crystal  symmetry  theory  result
W3O7(PO4)  P2_12_12_1, No. 19  r²SCAN  nearest neighbours (P–O) 1.52 Å; nearest neighbours (W–O) 1.82 Å
Cs4PdGe2O7  P-1, No. 2  r²SCAN  nearest neighbours (Ge–O) 1.71 Å; nearest neighbours (Pd–O) 2.06 Å; nearest neighbours (Cs–O) 2.96 Å
US4I  P-1, No. 2  r²SCAN+rVV10  nearest neighbours (S–S) 2.05 Å; nearest neighbours (U–S) 2.71 Å; nearest neighbours (U–I) 3.33 Å
ordered Cs1.5Na0.5Se  Ibam, No. 72  r²SCAN+rVV10  nearest neighbours (Na–Se) 2.99 Å; nearest neighbours (Cs–Se) 3.49 Å
LaSe2F  Pm, No. 6  r²SCAN+rVV10  nearest neighbours (Se–Se) 2.38 Å; nearest neighbours (La–F) 2.41 Å
MnPdAs  Pm  r²SCAN  nearest neighbours (Mn–As) 2.45 Å; nearest neighbours (Pd–As) 2.63 Å
K2ReBr4F2  C2/m, No. 12  r²SCAN+rVV10  nearest neighbours (Re–F) 1.96 Å; nearest neighbours (Re–Br) 2.52 Å; nearest neighbours (K–F) 2.68 Å
thallium barium uranium selenide Tl3Ba2USe6  C2/m, No. 12  r²SCAN+rVV10  nearest neighbours (U–Se) 2.76 Å; nearest neighbours (Tl–Se) 3.17 Å; nearest neighbours (Ba–Se) 3.23 Å
Ba2ZnNbO6  Fm-3m  r²SCAN  nearest neighbours (Nb–O) 1.99 Å; nearest neighbours (Zn–O) 2.09 Å; nearest neighbours (Ba–O) 2.88 Å
yttrium tin telluride Y4SnTe3  Cmmm, No. 65  r²SCAN+rVV10  nearest neighbours (Y–Sn) 3.00 Å; nearest neighbours (Y–Te) 3.09 Å
magnesium cobalt chloride Mg2CoCl6  P-31m, No. 162  r²SCAN+U+rVV10  nearest neighbours (Co–Cl) 2.46 Å; nearest neighbours (Mg–Cl) 2.49 Å
RbBCl3  Pnnm  r²SCAN+rVV10  nearest neighbours (B–B) 1.70 Å; nearest neighbours (B–Cl) 1.90 Å; nearest neighbours (Rb–Cl) 3.38 Å
HfTiGe  I4/mmm  r²SCAN  nearest neighbours (Ti–Ti) 2.69 Å; nearest neighbours (Ti–Ge) 2.72 Å; nearest neighbours (Hf–Ge) 2.78 Å
Hf5Sn2 intermetallic  Cmcm, No. 63  r²SCAN  nearest neighbours (Hf–Sn) 2.90 Å; nearest neighbours (Hf–Hf) 2.95 Å
Sr2Cu2Zn15 intermetallic  R-3m, No. 166  r²SCAN  nearest neighbours (Zn–Zn) 2.56 Å; nearest neighbours (Cu–Cu) 2.57 Å; nearest neighbours (Sr–Cu) 3.17 Å
As8Te3  R-3m  r²SCAN+rVV10  nearest neighbours (As–As) 2.56 Å; nearest neighbours (As–Te) 2.78 Å
CrAu4Zn3 intermetallic  R-3m, No. 166  r²SCAN  nearest neighbours (Au–Zn) 2.66 Å; nearest neighbours (Cr–Au) 2.77 Å
Ga2TaSbO8  Cmmm, No. 65  r²SCAN  nearest neighbours (Sb–O) 1.96 Å; nearest neighbours (Ta–O) 1.96 Å; nearest neighbours (Ga–O) 1.97 Å
rubidium manganese zirconium oxide Rb2MnZr3O8  R3m, No. 160  r²SCAN+U  nearest neighbours (Zr–O) 2.09 Å; nearest neighbours (Mn–O) 2.11 Å; nearest neighbours (Rb–O) 2.75 Å
Ca3Mg4 intermetallic  P6_3/m, No. 176  r²SCAN  nearest neighbours (Mg–Mg) 3.26 Å; nearest neighbours (Ca–Mg) 3.38 Å
silver aluminum fluoride Ag5AlF8  I-4, No. 82  r²SCAN  nearest neighbours (Al–F) 1.71 Å; nearest neighbours (Ag–F) 2.25 Å
AuGeTe  Pca2_1, No. 29  r²SCAN  nearest neighbours (Au–Ge) 2.59 Å; nearest neighbours (Ge–Te) 2.72 Å
(ClF)(Cl2)2  Cm  r²SCAN+rVV10  nearest neighbours (Cl–F) 1.68 Å; nearest neighbours (Cl–Cl) 2.00 Å
hafnium carbide Hf8C5  R-3m, No. 166  r²SCAN  nearest neighbours (Hf–C) 2.26 Å
Cr3Rh7 intermetallic  C2/m, No. 12  r²SCAN  nearest neighbours (Cr–Rh) 2.63 Å
Ba2Rh3 intermetallic  Fdd2, No. 43  r²SCAN  nearest neighbours (Rh–Rh) 2.55 Å; nearest neighbours (Ba–Rh) 3.05 Å
GdNb2N4  Cmcm  r²SCAN  nearest neighbours (Nb–N) 2.02 Å; nearest neighbours (Gd–N) 2.38 Å
Ca8Mg5Fe2Si16O48  C2, No. 5  r²SCAN+U  nearest neighbours (Si–O) 1.56 Å; nearest neighbours (Fe–O) 1.95 Å; nearest neighbours (Mg–O) 2.00 Å; nearest neighbours (Ca–O) 2.26 Å
SrNiAuP  P4/nmm  r²SCAN  nearest neighbours (Ni–P) 2.25 Å; nearest neighbours (Au–Au) 2.74 Å; nearest neighbours (Sr–P) 3.14 Å
CaMg15 intermetallic  P-6m2, No. 187  r²SCAN  nearest neighbours (Mg–Mg) 3.15 Å; nearest neighbours (Ca–Mg) 3.24 Å
ScTe2  Immm  r²SCAN+rVV10  nearest neighbours (Sc–Te) 2.88 Å; nearest neighbours (Te–Te) 2.94 Å
Au2GaSn  Pmmn  r²SCAN  nearest neighbours (Au–Ga) 2.65 Å; nearest neighbours (Au–Sn) 2.84 Å